Calculations on Sc4SnBiN (Cmcm) with DFT-r2SCAN yield a ρλ along the worst axis of 43.1 ×10⁻¹⁶ Ω m² and a transport spin polarisation of 32 %.
Calculations on LaPt$_2$ (No. 191) with DFT-r2SCAN yield a ρλ along the worst axis of 20.8 ×10⁻¹⁶ Ω m² and a transport spin polarisation of 11 %.
With DFT-r2SCAN, we obtain for BaPt$_3$GaSi (No. 63) a ρλ along the worst axis of 56.3 ×10⁻¹⁶ Ω m².
With DFT-r2SCAN, we obtain for MgFe$_2$NiC (No. 123) a ρλ along the worst axis of 21.8 ×10⁻¹⁶ Ω m².
With DFT-r2SCAN, we obtain for TiCr$_2$Co$_9$ (No. 160) a ρλ along the worst axis of 17.6 ×10⁻¹⁶ Ω m² and a transport spin polarisation of -1 %.
With DFT-r2SCAN, we obtain for Zr$_2$NiZn (No. 123) a ρλ along the worst axis of 34.3 ×10⁻¹⁶ Ω m².
With DFT-r2SCAN, we obtain for Ba$_3$Pd$_3$Cu (No. 12) a ρλ along the worst axis of 49.5 ×10⁻¹⁶ Ω m².
Calculations on Ca$_2$Rh$_3$IrP$_4$ (No. 115) with DFT-r2SCAN yield a ρλ along the worst axis of 95.7 ×10⁻¹⁶ Ω m².
With DFT-r2SCAN, we obtain for Ca(BF$_4$)$_3$ (No. 176) a ρλ along the worst axis of 645 ×10⁻¹⁶ Ω m² and a transport spin polarisation of -100 %.
With DFT-r2SCAN, we obtain for Sc$_4$NiGa (No. 11) a ρλ along the worst axis of 33.7 ×10⁻¹⁶ Ω m².
Calculations on MgAu$_4$ZnAl$_2$ (No. 166) with DFT-r2SCAN yield a ρλ along the worst axis of 11.1 ×10⁻¹⁶ Ω m².
Calculations on Sr2PdPt3As4 (P-4m2) with DFT-r2SCAN yield a ρλ along the worst axis of 45.5 ×10⁻¹⁶ Ω m².
Calculations on Y$_2$CdGe$_2$ (No. 127) with DFT-r2SCAN yield a ρλ along the worst axis of 40.2 ×10⁻¹⁶ Ω m².
Calculations on Ni$_2$MnGe (No. 63) with DFT-r2SCAN yield a ρλ along the worst axis of 22.3 ×10⁻¹⁶ Ω m² and a transport spin polarisation of 53 %.
Calculations on NiCuZnGa (No. 99) with DFT-r2SCAN yield a ρλ along the worst axis of 8.23 ×10⁻¹⁶ Ω m².
Calculations on Co3RuSb8 (P2/m) with DFT-r2SCAN yield a ρλ along the worst axis of 180 ×10⁻¹⁶ Ω m².
With r²SCAN+rVV10, we obtain for Ni$_2$CuBi$_4$ (No. 63) a ρλ along the worst axis of 35.4 ×10⁻¹⁶ Ω m².
With DFT-r2SCAN, we obtain for Y$_2$CuP (No. 38) a ρλ along the worst axis of 48.5 ×10⁻¹⁶ Ω m² and a transport spin polarisation of 18 %.
Calculations on Co$_4$Ir$_3$ (No. 139) with DFT-r2SCAN yield a ρλ along the worst axis of 26.2 ×10⁻¹⁶ Ω m².
Calculations on ZrCu4Zn4 (I4/mmm) with DFT-r2SCAN yield a ρλ along the worst axis of 17.3 ×10⁻¹⁶ Ω m².
With DFT-r2SCAN, we obtain for Sc3CuSi3 (C2/m) a ρλ along the worst axis of 50.6 ×10⁻¹⁶ Ω m².
Calculations on Y2CoIrGa4 (Amm2) with DFT-r2SCAN yield a ρλ along the worst axis of 26.5 ×10⁻¹⁶ Ω m².
With DFT-r2SCAN, we obtain for LaAuIn5 (P4/mmm) a ρλ along the worst axis of 20.7 ×10⁻¹⁶ Ω m².
Calculations on CaPd$_2$In$_4$ (No. 62) with DFT-r2SCAN yield a ρλ along the worst axis of 33.8 ×10⁻¹⁶ Ω m².